We ran r2SCAN+rVV10 on Rb3TbY2S6 (C2/m, #12) and found that its electric field gradient Vzz at Y is 2.13 ×10²¹ V/m² and its η of the EFG at Y is 0.00. We ran r2SCAN+rVV10 on BaSrCu3 (P3m1, #156) and found that its energy above the convex hull is 20 meV per atom, its E_coh per atom is 3.33 eV per atom and its theoretical density is 4.97 g/cm^3. When Zr2RhIrBi2 (Pm, #6) is calculated with r²SCAN, the theoretical smallest direct gap is 0.97 eV and the theoretical band gap with SOC is 0.88 eV. We ran HSE on Ni2FeSnO6 (R3, #146) and found that its theoretical bandgap is 0.00 eV. We ran HSE on Mo2N (Pmmn, #59) and found that its theoretical bandgap is 0.00 eV. When Mo2N (phase not stated) is measured, the band gap is 0 eV (a metal, no gap). When NaAsSe2 (R-3m, #166) is calculated with rMGGAC (remark: doubtful), the harmonic mean of the directional hole effective masses is 0.878 m₀. When CuPtNiGa (P4/nmm) is calculated with mBEEF (remark: doubtful: it includes the strain energy of another functional's geometry), the formation energy per atom is -0.33 eV per atom. When La3Ni2Ga4 (C2/m, #12) is calculated with r²SCAN, the ρλ along the worst axis is 52.7 ×10⁻¹⁶ Ω m².